Calculated properties

[r2SCAN] BaCaCdAs2 (space group Cmc21), La substituting for Ba, 1 in 6: lattice parameter a = 4.450 Å, unit-cell edge length b = 17.68 Å, length of lattice vector c = 7.123 Å, average distance from the dopant site to its 5 nearest neighbors = 3.190 Å, change in average atomic volume = -1.608 %
[r2SCAN] Cr2As (space group #189): abs. cross section per particle volume (small sphere in water, 400–700 nm) = 13 μm²/μm³, abs. cross section per particle volume (small sphere in water, 700–1350 nm) = 6.2 μm²/μm³
[r2SCAN+rVV10] C10H16CuIN4Se2 (space group #15): mean atoms-in-molecules (AIM) basin volume for N = 10.8 Å^3, mean atoms-in-molecules (AIM) basin volume for H = 6.5 Å^3, mean atoms-in-molecules (AIM) basin volume for Cu = 18.8 Å^3, mean atoms-in-molecules (AIM) basin volume for C = 9.5 Å^3, mean atoms-in-molecules (AIM) basin volume for Se = 33.3 Å^3, mean atoms-in-molecules (AIM) basin volume for I = 53.7 Å^3
[B3PW91] Ag2InGaSe2Te2 (space group #5): calculated minimum direct band gap = 1.395 eV
[r2SCAN+rVV10] Rb2Hg2Te2Se (space group C2/m): energy above hull (E_hull) = 41 meV per atom, atomization energy per atom = 2.26 eV/atom, calculated density = 5.95 g/cm^3, formation enthalpy with spin-orbit coupling = -0.710 eV/atom
[r2SCAN] Heusler LuAu2In (remark: metallic, and in good metals electrons carry most of the heat): electronic part of the thermal conductivity at 300 K derived from the electrical resistivity via the W–F law = 41 W/(m·K), ratio of bulk modulus to shear modulus = 4.70, longitudinal elastic wave velocity (vl) = 3.16 km s⁻¹, speed of sound (transverse waves) = 1.29 km s⁻¹, vm = 1.45 km s⁻¹, Debye characteristic temperature = 159 K, minimum lattice thermal conductivity = 0.43 W/(m·K)
[r2SCAN+U] ZnCoF4 (space group #14): nearest-neighbour Co–F distance = 2.02 Å, nearest-neighbour Zn–F distance = 2.02 Å
[r2SCAN] Ag2CrO4 (space group #227): vibrational Helmholtz free energy at 50 K = 57 meV per atom, vibrational Helmholtz free energy at 100 K = 53 meV per atom, vibrational Helmholtz free energy at 200 K = 36 meV per atom, vibrational Helmholtz free energy at 298 K = 10 meV per atom, vibrational Helmholtz free energy at 600 K = -106 meV per atom, vibrational Helmholtz free energy at 1000 K = -315 meV per atom
[r2SCAN] Sb2Al3As5 (space group #119), under 3 GPa pressure: wavenumber of the lowest-lying optical phonon at the Brillouin zone centre (negative if imaginary) = -36.73 cm⁻¹
[r2SCAN+rVV10] C18H14N2O2 (space group P-1): number of electrons in occupied 2p states per C atom = 2.7, occupied C 2p band center relative to the valence band maximum = -5.46 eV, number of electrons in occupied 1s states per H atom = 0.7, occupied H 1s band center relative to the valence band maximum = -6.55 eV, number of electrons in occupied 2p states per O atom = 4.4, occupied O 2p band center relative to the valence band maximum = -4.52 eV
[DD-RSH-CAM] walstromite (BaCa2Si3O9), K-on-Ba substitution (remark: further charges may be stable): acceptor ionization energy (−/0) = 2.47 eV, trap depth Ec − Et (−/0) = 6.23 eV
[r2SCAN] Mn3CoRh2As3 (space group #38): magnetisation μ0M = 0.93 T, degree of spin polarisation at the Fermi energy = -5 %
[r2SCAN] BaZnO2 (space group Pnma): static εr = 14
[r2SCAN] RhPt2 (space group #164): calculated density = 18.40 g/cm^3, mean nearest-neighbor separation = 2.724 Å, lattice parameter a = 2.761 Å, length of lattice vector c = 6.741 Å, mean distance between the rhodium site and the 12 closest atoms = 2.742 Å
[r2SCAN + SOC] Ga2GeSe (space group #122): bandgap (r2SCAN, SOC included) = 0.75 eV
[EAM (force field)] Ti2PtAl5 (space group #65): G_Hill = 31.71 GPa, modulus of elasticity (Hill average) = 86.15 GPa, Voigt-Reuss-Hill Poisson ratio ν_VRH = 0.358, longitudinal sound velocity vl (polycrystalline) = 5.163 km s⁻¹, aggregate shear-wave velocity VS = 2.426 km s⁻¹, θD from the mean sound velocity = 320.0 K
[r2SCAN] ScCrO3 (space group R3c): bulk elastic modulus = 205 GPa
[SevenNet-l3i5 (machine-learned potential)] Cr2AsTe6 (space group P-31m) (remark: doubtful: it relaxed to a cell whose proportions differ from the given one's by over 8%): ΔHf = -0.2 eV/atom
[PBEsol] MgInAlO4 (space group #160): electron band mass = 0.30 m_0
[r2SCAN + SOC] Ca2MgBi2 (space group #36) (remark: The undoped crystal's own electrons and holes change the coefficient by 10 μV/K or more up to 10¹⁸ per cm³ at 300 K, up to 10¹⁹ at 600 K and up to 10¹⁹ at 900 K, and the second set's often at heavier doping and lower temperature too. Those values, of which some even have their sign reversed, hang on the gap, and on giving electrons and holes the same relaxation time. r2SCAN usually makes a gap too narrow. HSE06 gives these bands a gap of 0.20 eV): Seebeck tensor component Saa at 300 K without doping = -316 μV K⁻¹, Seebeck tensor component Saa at 600 K without doping = -228 μV K⁻¹, Seebeck tensor component Saa at 900 K without doping = -186 μV K⁻¹, Seebeck tensor component Sbb at 300 K without doping = 222 μV K⁻¹, Seebeck tensor component Sbb at 600 K without doping = 132 μV K⁻¹, Seebeck tensor component Sbb at 900 K without doping = 107 μV K⁻¹
[r2SCAN+U] LiPbCeBr6 (space group #163): electric field gradient Vzz at Br = 13.6 ×10²¹ V/m², Br quadrupolar asymmetry parameter ηQ = 0.75, magnitude of e²qQ/h at the Br site = 102 MHz, highest NQR transition frequency for Br = 55.4 MHz
[r2SCAN+rVV10 with HSE06 band edges] hexagonal YSi2(10-10)/orthorhombic Sr2GeSe4(010) interface (remark: this method failed a lab check: a barrier's change between two metals on one substrate): ΦBn = 1.45 eV, ΦBp = 1.19 eV
[r2SCAN] Ru5RhAl6 (space group #65) (remark: metallic, and in good metals electrons carry most of the heat): ratio of bulk modulus to shear modulus = 1.84, longitudinal elastic wave velocity (vl) = 6.88 km s⁻¹, speed of sound (transverse waves) = 3.86 km s⁻¹, vm = 4.30 km s⁻¹, Debye characteristic temperature = 541 K, minimum lattice thermal conductivity = 1.5 W/(m·K)
[r2SCAN] ScNiIrSi2 (space group #119): Drude plasma frequency = 3.51 eV, root-mean-square Fermi velocity = 3.99 ×10⁵ m/s, ρ·λ = 18.4 ×10⁻¹⁶ Ω m², plasma frequency along the direction where it is lowest = 3.00 eV, maximum Drude plasma frequency = 4.36 eV, ρλ product along the best axis = 13.4 ×10⁻¹⁶ Ω m²